Ti2ZnAl [P4/mmm], (110) surface plane, film thickness 7.9 Å
functional: DFT (PBEsol)
density of states within about 0.2 eV of the Fermi level: 1.171 states/eV per atom

Cr2FeAl [Pmmm], +2.4% biaxial strain in the (001) plane, other dimensions held
functional: r2SCAN meta-GGA
density of states within about 0.2 eV of the Fermi level: 0.678 states/eV per atom
mean Fermi velocity: 2.526 10⁵ m/s
spin polarisation near the Fermi level: -51.20 %
largest spin moment on one atom: 2.864 μB
energy relative to the unstrained cell: 23.14 meV/atom
mean in-plane stress, positive in tension: 2.751 GPa

Cr2Hf2C3 [R3m], biaxially strained by -1% in the (10-10) plane
functional: DFT (PBEsol)
remark: doubtful: the average over energy may be far from the value at the Fermi level itself, and can even change the other way
density of states within about 0.2 eV of the Fermi level: 0.303 states/eV per atom

HfV2N2 [Immm]
functional: DFT (PBEsol)
density of states within about 0.2 eV of the Fermi level: 0.593 states/eV per atom
shear modulus (Hill average): 132.6 GPa
Young's modulus (Hill average): 336.8 GPa
Poisson's ratio (Hill average): 0.270
longitudinal speed of sound in a polycrystal: 6.820 km/s
transverse speed of sound in a polycrystal: 3.829 km/s

GeSiC [Ima2], at 9 GPa
functional: DFT (PBEsol)
density of states within about 0.2 eV of the Fermi level: 0.342 states/eV per atom

NbMn2Te6 [C2/m], biaxially strained by -1.6% in the (010) plane
functional: HSE06 hybrid DFT
density of states within about 0.2 eV of the Fermi level: 0.464 states/eV per atom
spin polarisation near the Fermi level: 25.95 %
largest spin moment on one atom: 3.910 μB

Zr4NiAg [P4/mcc], (101) surface, 4.1 Å film
functional: r2SCAN meta-GGA
density of states within about 0.2 eV of the Fermi level: 1.255 states/eV per atom

ScZrIrAg [F-43m]
functional: vdW-DF-cx
density of states within about 0.2 eV of the Fermi level: 0.816 states/eV per atom
mean Fermi velocity: 3.373 10⁵ m/s

MgY2Ag [P4/mmm]
functional: DFT (PBEsol)
density of states within about 0.2 eV of the Fermi level: 1.000 states/eV per atom
mean Fermi velocity: 2.630 10⁵ m/s
shear modulus (Hill average): 28.17 GPa
Young's modulus (Hill average): 72.13 GPa
elastic constant C11: 84.41 GPa
elastic constant C12: 48.71 GPa

Zr3AlC [Pm-3m]
functional: DFT (PBEsol)
density of states within about 0.2 eV of the Fermi level: 0.451 states/eV per atom
shear modulus (Hill average): 85.29 GPa
Young's modulus (Hill average): 213.9 GPa
elastic constant C11: 297.5 GPa
elastic constant C12: 68.57 GPa
elastic constant C44: 69.94 GPa

YAuAgAl [F-43m]
functional: DFT (PBEsol)
density of states within about 0.2 eV of the Fermi level: 0.382 states/eV per atom
mean Fermi velocity: 6.885 10⁵ m/s
shear modulus (Hill average): 13.65 GPa
Young's modulus (Hill average): 39.24 GPa
elastic constant C11: 126.5 GPa
elastic constant C12: 94.96 GPa

Zr2Nb2Ge3 [C2/m]
functional: DFT (PBEsol)
density of states within about 0.2 eV of the Fermi level: 0.436 states/eV per atom